{"formula": "ordered CdS₀.₇₅Te₀.₂₅", "sg": "R3̄m", "xc": "MACE-MPA-0 (machine-learned potential)", "unit-cell volume (hexagonal axes) [Å³]": 545.2, "number of atoms in the cell": 24}
{"formula": "Ca₂ZnP₂", "sg": "Cmc2₁", "xc": "r²SCAN", "unit cell volume (20 atoms) [Å³]": 439.4, "volume per atom [Å³]": 21.97}
{"formula": "ordered Mg₀.₆Zn₀.₄Te", "sg": "I4̄m2", "xc": "PBEsol", "unit cell volume [Å³]": 623.4, "number of atoms in the cell": 20}
{"formula": "PbSnNF", "sg": "Amm2", "xc": "rev-vdW-DF2", "volume of the conventional unit cell (8 atoms) [Å³]": 153.8}
{"formula": "Td-WSe₂", "xc": "r²SCAN+D3(BJ)", "unit cell volume (Z = 4) [Å³]": 253.9}
{"formula": "TiSnTe", "sg": "P4/nmm", "xc": "PBEsol", "cell volume V (Z = 2) [Å³]": 130.2, "volume per atom [Å³]": 21.69}
{"formula": "Mn₄AsP₃", "sg": "Pm", "xc": "r²SCAN", "unit cell volume [Å³]": 112.3, "number of formula units Z": 1}
{"formula": "CaZn₂Si₂", "sg": "I4/mmm", "xc": "PBEsol", "remark": "doubtful: it relaxed to a cell whose proportions differ from the given one's by over 8%", "unit-cell volume (10 atoms) [Å³]": 175.2}
{"formula": "Nb2CN", "sg": "R-3m", "xc": "PBE", "conventional cell volume (hexagonal axes, 12 atoms) [Å³]": 133.6}
{"formula": "CoPd₂Al₃", "sg": "P4/mmm", "xc": "PBEsol", "volume of the unit cell [Å³]": 78.98, "number of formula units Z": 1}
{"formula": "MgCoMn₃O₈", "sg": "R3̄m", "xc": "r²SCAN+U", "cell volume V (hexagonal axes, 39 atoms) [Å³]": 428.2}
{"formula": "B1 MgS", "xc": "PBEsol", "unit cell volume (8 atoms) [Å³]": 139.0, "volume per atom [Å³]": 17.37}
{"formula": "HgPb₂Cl₄", "sg": "C2/m", "xc": "HISS", "conventional cell volume [Å³]": 534.1, "number of formula units Z": 2}
{"formula": "CaRuNiSi2", "sg": "I-4m2", "xc": "MACE-MPA-0 (machine-learned potential)", "unit-cell volume [Å³]": 162.8, "number of atoms in the cell": 10, "volume per atom [Å³]": 16.28}
{"formula": "K₄CaCe₃S₈", "sg": "R3̄m", "xc": "r²SCAN+rVV10", "unit-cell volume (hexagonal axes, Z = 3) [Å³]": 1301, "volume per atom [Å³]": 27.10}
{"formula": "Be2Hg2Se3Te", "sg": "Cm", "xc": "PBEsol", "volume of the unit cell [Å³]": 381.7, "number of atoms in the cell": 16}
{"formula": "MnAs", "sg": "Pnma", "xc": "PBEsol", "unit-cell volume (Z = 4) [Å³]": 109.1}
{"formula": "Ca2ZnN2", "sg": "I4/mmm", "xc": "SevenNet-0 (machine-learned potential)", "cell volume (10 atoms) [Å³]": 163.6}
{"formula": "Hf₂Rh₆H", "sg": "Fm3̄m", "xc": "r²SCAN", "cell volume (Z = 4) [Å³]": 487.4}
{"formula": "AuPd2", "sg": "Immm", "xc": "TM", "unit cell volume [Å³]": 92.89, "number of formula units Z": 2}
{"formula": "Ga3AlPSb3", "sg": "Cm", "xc": "r²SCAN", "unit cell volume [Å³]": 425.8, "number of formula units Z": 2}
{"formula": "TaVW₄Mo₂", "sg": "P4̄m2", "xc": "MACE-MPA-0 (machine-learned potential)", "volume of the conventional unit cell [Å³]": 127.5, "number of formula units Z": 1}
{"formula": "La₈Pd₂Ag", "sg": "C2/m", "xc": "PBEsol", "unit cell volume (22 atoms) [Å³]": 636.0}
{"formula": "SnWSe4", "sg": "P2/m", "xc": "rev-vdW-DF2", "unit cell volume (6 atoms) [Å³]": 143.9, "volume per atom [Å³]": 23.98}
{"formula": "In₃Ga₂Al₂As₇", "sg": "I4̄m2", "xc": "HISS", "conventional cell volume [Å³]": 692.3, "number of formula units Z": 2, "volume per atom [Å³]": 24.72}
{"formula": "LiAlBiNbO₆", "sg": "Pm", "xc": "CHGNet 0.3.0 (machine-learned potential)", "remark": "doubtful: it relaxed to a cell whose proportions differ from the given one's by over 8%", "cell volume (10 atoms) [Å³]": 127.1}
{"formula": "LiTaSe₂", "sg": "P6̄m2", "xc": "optB88-vdW", "unit cell volume [Å³]": 76.52, "number of formula units Z": 1}
{"formula": "NaTiVO4", "sg": "Pnma", "xc": "r²SCAN", "volume of the conventional unit cell (28 atoms) [Å³]": 288.4, "volume per atom [Å³]": 10.30}
{"formula": "CaPbTi₂O₆", "sg": "Pmm2", "xc": "r²SCAN", "unit-cell volume [Å³]": 129.1, "number of formula units Z": 1, "volume per atom [Å³]": 12.91}
{"formula": "MnFeGa₂", "sg": "I4/mmm", "xc": "r²SCAN", "unit-cell volume [Å³]": 107.6, "number of atoms in the cell": 8, "volume per atom [Å³]": 13.45}
{"formula": "TiO2(B)", "sg": "C2/m", "xc": "Buckingham (force field)", "conventional cell volume (Z = 8) [Å³]": 286.5}
{"formula": "YGaSn₂", "sg": "I4/mmm", "xc": "r²SCAN", "unit cell volume (Z = 2) [Å³]": 189.1, "volume per atom [Å³]": 23.64}